Simulation summary

- Hf3ZrS3Se5 (space group P1, #1), Br(Se) (site 1 of 5), 1 out of 10: DFT (r2SCAN) (remark: doubtful) net spin moment of the cell 0.290 μB, largest spin moment on one atom 0.071 μB
- alpha-PbO (space group P4/nmm, #129), In(Pb), 1 out of 16: r2SCAN+rVV10 net spin moment of the cell 1 μB, largest spin moment on one atom 0.258 μB
- CaPd3S4 (space group Pm-3n), neutral Ca vacancy, 32-atom cell: DFT (r2SCAN) (remark: doubtful: the moment doesn't fit the electron count, so bands are partly filled on this k-mesh) net spin moment of the cell 1.335 μB, largest spin moment on one atom 0.076 μB
- Sr2ZrTiO6 (space group C2/m), Ag substituting for Sr, 1 in 6: DFT (PBEsol) net spin moment of the cell 1 μB, largest spin moment on one atom 0.352 μB
- Al6As5Sb (space group C222, #21), neutral V(As) (site 2 of 3), 24 atoms/cell: DFT-LDA (remark: doubtful) net spin moment of the cell 0.405 μB, largest spin moment on one atom 0.133 μB
- Mg3Se2Te (space group Cc, #9), Sb(Te), 1 out of 8: WC net spin moment of the cell 1 μB, largest spin moment on one atom 0.237 μB
- SrLaAgSTe2 (space group Cmcm, #63), Bi(Te), 1 out of 12: DFT (r2SCAN) (remark: doubtful) net spin moment of the cell 1 μB, largest spin moment on one atom 0.267 μB
- MnS2O6F2 (space group P-3, #147), neutral Mn(S), 33 atoms/cell: optB88-vdW (remark: doubtful: the run may have ended in a false, metastable or unconverged electronic or spin state) net spin moment of the cell 12.01 μB, largest spin moment on one atom 4.119 μB
- hexagonal WO3 (space group P6/mmm), Ti substituting for W, 16.7% Ti: DFT (PBEsol) (remark: doubtful: the moment doesn't fit the electron count, so bands are partly filled on this k-mesh) net spin moment of the cell 1.752 μB, largest spin moment on one atom 0.185 μB
- orthorhombic CuGeO3, Pd(Ge), Pd doping level: 12.5%: rVV10 (remark: not the ground state) net spin moment of the cell 4 μB, largest spin moment on one atom 0.608 μB
- Ba2UCoO6 (space group Fm-3m, #225), In(Co), 1 out of 4: DFT (PBEsol) net spin moment of the cell 8.195 μB, largest spin moment on one atom 2.296 μB
- scheelite LuPO4, Mg(Lu), 1 out of 4: DFT (r2SCAN) net spin moment of the cell 1 μB, largest spin moment on one atom 0.091 μB
- Sr3AlO4H (space group I4/mcm, #140), neutral V(Al), 36 atoms/cell: DFT (r2SCAN) net spin moment of the cell 3 μB, largest spin moment on one atom 0.721 μB
- MgFeSn2O6 (space group R3), neutral Sn-on-Fe antisite, 40-atom cell: HSEsol net spin moment of the cell 12 μB, largest spin moment on one atom 3.553 μB
- Na2SrSnCl6 (space group R3), neutral Sr-on-Na antisite (site 1 of 2), 30-atom cell: r2SCAN+rVV10 net spin moment of the cell 1 μB, largest spin moment on one atom 0.388 μB
- GaAl5N6 (space group P3m1, #156), neutral V(N) (site 6 of 6), 48 atoms/cell: DFT (r2SCAN) (remark: doubtful) net spin moment of the cell 0.185 μB, largest spin moment on one atom 0.011 μB
- rock-salt SrPo, As(Po), 1 out of 16: DFT-LDA (remark: doubtful) net spin moment of the cell 0.247 μB, largest spin moment on one atom 0.062 μB